{"formula": "tetragonal LaPd4As3", "sg": "#123", "xc": "r2SCAN", "C_abs/V of a small sphere in water (400–700 nm) [μm²/μm³]": 20, "C_abs/V of a small sphere in water (700–1350 nm) [μm²/μm³]": 7.7}
{"formula": "triclinic NaLi2BP2O8", "sg": "#2", "xc": "r2SCAN", "calculated energy gap [eV]": 6.8}
{"formula": "SrCaZn2As3", "sg": "C2/m", "xc": "r2SCAN", "electron effective mass along the b axis [mₑ]": 0.21, "electron effective mass at 2° from the normal to the ab plane [mₑ]": 0.27, "electron effective mass at 2° from the a axis [mₑ]": 1.3}
{"formula": "tetragonal TiNb5Ir2", "sg": "#115", "case": "(001)-oriented surface, terminated by a half-occupied layer of Ti over Nb2Ir", "xc": "r2SCAN", "surface relaxation Δz of the outer Ti atoms (relative to the slab center, outward positive) [Å]": -0.15}
{"formula": "orthorhombic V5MoCr6", "sg": "#65", "xc": "r2SCAN", "atomic volume [Å³ per atom]": 13}
{"formula": "trigonal CuZn2Te2I", "sg": "#156", "xc": "HSE06", "calculated lowest direct bandgap [eV]": 2.21}
{"formula": "tetragonal Fe2CoPtN", "sg": "#123", "xc": "r2SCAN+SOC", "magnetic anisotropy energy density [MJ/m³]": -4.05, "magnetic anisotropy energy (MAE) [meV per magnetic atom]": -0.47, "spin magnetization [T]": 1.60}
{"formula": "gadolinite-(Y) (Y2Be2FeSi2O10)", "xc": "r2SCAN+U", "zz component of the Fe electric-field-gradient tensor in its principal axis system [×10²¹ V/m²]": 9.22, "asymmetry parameter η of the Fe EFG tensor": 0.67, "zz component of the Si electric-field-gradient tensor in its principal axis system [×10²¹ V/m²]": -2.00, "asymmetry parameter η of the Si EFG tensor": 0.53}
{"formula": "cubic lutetium hexaboride", "sg": "#221", "xc": "rev-vdW-DF2", "density of states within about 0.2 eV of the Fermi energy [states/eV per atom]": 0.118}
{"formula": "orthorhombic La3Rh2Ge7", "sg": "#65", "xc": "r2SCAN", "La 5d projected DOS at the Fermi level (states/eV per La atom)": 0.48, "La 4f projected DOS at the Fermi level (states/eV per La atom)": 0.11, "Rh 4d projected DOS at the Fermi level (states/eV per Rh atom)": 0.55, "Ge 4s projected DOS at the Fermi level (states/eV per Ge atom)": 0.052, "Ge 4p projected DOS at the Fermi level (states/eV per Ge atom)": 0.36}
{"formula": "monoclinic ordered Rb0.5Li0.5F", "sg": "#15", "case": "(001)-oriented surface, terminated by Rb over F", "xc": "r2SCAN", "specific surface energy [J/m^2]": 0.5}
{"formula": "Ag2Cu2TiTe4", "sg": "I-42m", "case": "+1.5% biaxial strain in the (001) plane", "xc": "HSE06", "min. optical phonon freq. at Γ (imag. as negative) [1/cm]": 44.13}